At the r²SCAN level, SrCaMo2O8 in I-4m2 shows an in-plane (ab) hole effective mass of 5.4 mₑ and a hole effective mass along c of 9.3 mₑ.
At the r²SCAN with HSE06 band edges level, Hf vacancy in CaHfTi2O7 in P-1 (site 2i at 0.25 1.0 0.48) shows a PL band width W(300 K) for electron capture by the 0 state of 0.83 eV.